Calculated properties

Nd3InC [Pm-3m] by DFT (r2SCAN) → average interband ε_2 from 800 to 2500 nm 21.7, ⟨σ_abs⟩/V over the 700–1350 nm band for a small sphere in H₂O 5.2 μm² per μm³, ⟨σ_abs⟩/V over the 400–700 nm band for a small sphere in H₂O 14.8 μm² per μm³
Mg5Pd8Pt11 [P4/mmm] by DFT (r2SCAN) → average interband ε_2 from 800 to 2500 nm 65.2, ⟨σ_abs⟩/V over the 700–1350 nm band for a small sphere in H₂O 3.2 μm² per μm³, ⟨σ_abs⟩/V over the 400–700 nm band for a small sphere in H₂O 15.4 μm² per μm³
Sr2Pd2Al [Fdd2] by DFT (r2SCAN) → average interband ε_2 from 800 to 2500 nm 39.8, ⟨σ_abs⟩/V over the 700–1350 nm band for a small sphere in H₂O 5.5 μm² per μm³, ⟨σ_abs⟩/V over the 400–700 nm band for a small sphere in H₂O 32.7 μm² per μm³